Simulation summary

Formula	Space group	Method	Unit cell volume (14 atoms) [Å³]	Volume per atom [Å³]
Rb3LuNb2O8	P-3m1	DFT (r2SCAN)	257.0	18.36